First-principles data

When ordered Hf0.8Ti0.2Zn (space group P4/mmm) is calculated with r2SCAN, the conventional cell volume (10 atoms) is 171.4 Å³ and the volume per atom is 17.14 Å³. When Ga3AlMg2O8 (space group R-3m) is calculated with LDA, the conventional cell volume (hexagonal axes) is 423.7 Å³ and the number of formula units Z is 3. When Ta2TiTe4 (space group C2/m) is calculated with PBEsol, the conventional cell volume is 323.7 Å³ and the number of atoms in the cell is 14. When Zn2BeSSe2 (space group Imm2) is calculated with PET-OMAD-S (machine-learned potential), the conventional cell volume (Z = 2) is 233.0 Å³ and the volume per atom is 19.41 Å³. We ran r2SCAN on ThCdK2Te3S (space group Pm) and found that its conventional cell volume is 289.5 Å³ and its number of atoms in the cell is 8. We ran HSE06 on HfNi3Zn4 (space group I4/mmm) and found that its conventional cell volume (Z = 2) is 220.2 Å³. We ran PET-OMat-S (machine-learned potential) on SbNiO3 (space group Pnma) (remark: not the ground state) and found that its conventional cell volume is 229.1 Å³ and its number of formula units Z is 4. We ran r2SCAN on PdLi3H2 (space group P4/mmm) and found that its conventional cell volume is 69.42 Å³ and its number of atoms in the cell is 6.